Crystal; Symmetry; Functional; Result
orthorhombic Ac3N2Sb; Cmcm; r2SCAN+rVV10; "magnitude of the N quadrupole coupling constant 0.448 MHz; highest nuclear quadrupole resonance frequency of nitrogen 0.368 MHz"
tetragonal B2Rh5SbSc2; P4/mbm; r2SCAN; "magnitude of the B quadrupole coupling constant 0.557 MHz; highest nuclear quadrupole resonance frequency of boron 0.284 MHz; electric field gradient V_zz at Sb 8.38 ×10²¹ V/m²; Sb quadrupolar asymmetry parameter η_Q 0.00; magnitude of the Sb quadrupole coupling constant 110 MHz; highest nuclear quadrupole resonance frequency of antimony 33.0 MHz"